Task: estimate the derived from AMSET without the carriers' screening of phonons (r2SCAN's bands fitted to HSE06's, with spin-orbit coupling), and from the phonons' Boltzmann equation (r2SCAN) result for monoclinic Mg2SbN3 (C2/m) (temperature: 600, bands: hse06, carriers: holes, doping: 19).
Answer: figure of merit zT at 600 K and optimal hole doping, with κ_l scaled from its 300 K value 0.177